Calculated properties

Compound; Symmetry; Theory; Result
Ni15Cu4Ga; P4/mmm, no. 123; DFT (PBE); volume of the conventional unit cell (Z = 1) 222.2 Å³
MgZnO2; R3m, no. 160; rigid-ion Morse (force field); "volume of the conventional unit cell (hexagonal axes) 142.6 Å³; number of formula units Z 3"
TiAl3-type VPt3; -; DFT (PBEsol); "volume of the conventional unit cell (Z = 2) 115.3 Å³; volume per atom 14.41 Å³"
W3FeB3; Cmcm, no. 63; r2SCAN meta-GGA; volume of the conventional unit cell (Z = 4) 289.2 Å³
BeCd3Se4; I-42m; vdW-DF3-opt2; volume of the conventional unit cell (16 atoms) 406.8 Å³
Sr3HfNb2O9; P4/mmm, no. 123; r2SCAN meta-GGA; "volume of the conventional unit cell 200.9 Å³; number of atoms in the cell 15"
ScBiGa2O6; R3, no. 146; WC; "volume of the conventional unit cell (hexagonal axes, Z = 3) 345.3 Å³; volume per atom 11.51 Å³"
BeGeB22As24; P-42m, no. 111; r2SCAN+rVV10; volume of the conventional unit cell (48 atoms) 674.4 Å³
TlAsF6; R-3, no. 148; r2SCAN+rVV10; "volume of the conventional unit cell (hexagonal axes) 347.0 Å³; number of atoms in the cell 24"
W2Ge3Si; P-4m2, no. 115; r2SCAN meta-GGA; "volume of the conventional unit cell 92.40 Å³; number of formula units Z 1"
ordered Sn0.1Ge0.9; I-4m2, no. 119; HSE06 hybrid DFT; "volume of the conventional unit cell 481.8 Å³; number of atoms in the cell 20"
InGaSc2O6; Cm, no. 8; MACE-MPA-0 (machine-learned potential); "volume of the conventional unit cell 243.7 Å³; number of formula units Z 2"
beta-Li2SnO3; -; r2SCAN meta-GGA; "volume of the conventional unit cell 476.6 Å³; number of atoms in the cell 48"
Fe8Co2Pd4CuNi; I4/mmm, no. 139; DFT (PBEsol); "volume of the conventional unit cell (32 atoms) 386.8 Å³; volume per atom 12.09 Å³"
chalcopyrite LiGaTe2; -; DFT (PBEsol); "volume of the conventional unit cell (Z = 4) 469.7 Å³; volume per atom 29.35 Å³"
Ta3Co5; Cmmm, no. 65; MACE-MPA-0 (machine-learned potential); volume of the conventional unit cell (Z = 2) 211.2 Å³